monoclinic WO3 in P2_1/c, Na interstitial defect (Na_i), optimal growth conditions for forming the defect by r2SCAN with HSE06 band edges → E_form (EF at midgap) -1.18 eV
monoclinic VO2Te in C2/m by r2SCAN+U+rVV10 → Fermi-level DOS projected onto V 3d orbitals (per eV per V atom) 0.28, Fermi-level DOS projected onto O 2p orbitals (per eV per O atom) 0.031, Fermi-level DOS projected onto Te 5s orbitals (per eV per Te atom) 0.028, Fermi-level DOS projected onto Te 5p orbitals (per eV per Te atom) 0.79
orthorhombic Pt4Ti2HfSb4 in Aem2 by r²SCAN → average electron effective mass 0.98 m_e
tetragonal GaIrZr4 in I422, neutral Zr-on-Ir antisite defect (Zr_Ir), 24 atoms per supercell by HSE06 → DOS near EF (about ±0.4 eV) 0.800 states/eV per atom
Ba2CoRuO6 in Cm by r2SCAN+U → hull distance 26 meV atom⁻¹, ρ 6.61 g/cc
cubic Zn3V3C in Fd-3m by r²SCAN → plasma energy 1.19 eV, RMS Fermi velocity 1.66 ×10⁵ m/s, resistivity–mean free path product (ρλ) 61.7 ×10⁻¹⁶ Ω m²
monoclinic Pu2PaRb2S6 in C2/m by r2SCAN+rVV10 → energy offset ΔE to the next same-spin valence band 0.66 eV
cubic In2Zn5Ba3O11 in F-43m, neutral Zn vacancy (V_Zn), in the zinc-rich limit, 16e position at fractional coordinates 0.42, 0.42, 0.42 by r²SCAN → formation energy before relaxation 6.07 eV, change in total magnetic moment 2 Bohr magnetons
monoclinic B4C in Cm, Si on the C site (Si_C), 2a (0.2, 0, 0.99) by DD-RSH-CAM (remark: further charges may be stable) → (0/-2) charge transition level above the VBM 4.01 eV, (0/-2) charge transition level below the CBM 0.02 eV
monoclinic Sc5AsSe5 in C2/m by r²SCAN → formation energy per atom -1.90 eV atom⁻¹
monoclinic In2Sr8Ge in C2/m by r²SCAN → density of states at the Fermi level 0.35 per eV per atom
monoclinic CdSeO4·H2O in P2_1/c, holes by HSE06 + SOC → thermoelectric power at 300 K and a carrier density of 1e+18 cm⁻³ 631 uV/K, thermoelectric power at 300 K and a carrier density of 1e+19 cm⁻³ 433 uV/K, thermoelectric power at 300 K and a carrier density of 1e+20 cm⁻³ 239 uV/K, thermoelectric power at 300 K and a carrier density of 1e+21 cm⁻³ 75 uV/K
CaAl2Si2-type BaMg2As2 in P-3m1 by HSE06 + SOC → ni(900 K) 6.2e+15 cm^-3
non-crystalline GeSbTeS (atomic ratio Ge:Sb:Te:S = 20:9:41.9:29.1) by HSE06 (remark: a learned potential made the glass) → calculated E_gap (excl. tail states) 1.666 eV
cubic AlPdY4 in F-43m by r²SCAN → plasma frequency ωp 1.6 eV, vF,rms 0.17 ×10⁶ m/s, ω_log 12 meV, λ-weighted rms phonon frequency √⟨ω²⟩ 14 meV, product λ⟨ω²⟩ of electron-phonon coupling strength and mean-square phonon energy 100 meV², phonon energy ħω where cumulative λ(ω) reaches λ/2 11 meV
rhombohedral Mo3MgTe4I4 (01-12) surface in R3m by r2SCAN+rVV10 → surface energy σ 0.32 J/m^2